Simulation summary

Within WC, TaFe6Zn in P4/mmm (remark: another spin order may be lower) is found to have a net magnetic moment of 11.6 μB per formula unit.
Ti5MoPd4 in P4/mmm was studied in r²SCAN, where its net magnetic moment equals 0.00 μB per formula unit.
Cs5Bi4 in C2/m was studied in r2SCAN+rVV10, where its net magnetic moment equals 0.00 μB per formula unit.
Within r2SCAN+U, olivine MgFeSiO4 is found to have a net magnetic moment of 0.00 μB per formula unit.
Within r2SCAN+rVV10, Li7SbTe2 in I4/mmm is found to have a net magnetic moment of 0.00 μB per formula unit.
Within r²SCAN, KMnCl3 in P21/m (remark: not the ground state) is found to have a net magnetic moment of 5.0 μB per formula unit.
RbMo3Te3 in P63/m was studied in r²SCAN, where its net magnetic moment equals 0.00 μB per formula unit.
Within PBE+U, EuB2TiO6 in R-3 is found to have a net magnetic moment of 7.0 μB per formula unit.
LiBeH3 in Pnma was studied in GGA-PBE, where its net magnetic moment equals 0.00 μB per formula unit.
Au4Al3 in I4/mmm was studied in r²SCAN, where its net magnetic moment equals 0.00 μB per formula unit.
MgNi6ZnN2 in Fm-3m was studied in r²SCAN, where its net magnetic moment equals 0.00 μB per formula unit.
Within PBE0, CuFeS2 in I-42d (remark: in its own antiferromagnetic order) is found to have a net magnetic moment of 0.00 μB per formula unit.